Simulation summary

| Compound | Symmetry | Theory | Unscreened plasma energy of free electrons [eV] | Least unscreened plasma energy over polarisations [eV] | Lowest plasmon [eV] | Plasmonic quality −ε1/ε2 at 633 nm | Sunlight absorbed by an opaque piece [%] | Daylight through a 10 nm film [%] |
|---|---|---|---|---|---|---|---|---|
| CuNi4Cr | #123 | r2SCAN meta-GGA | 3.69 | 3.07 | 11.39 | 0.44 | 32 | 20 |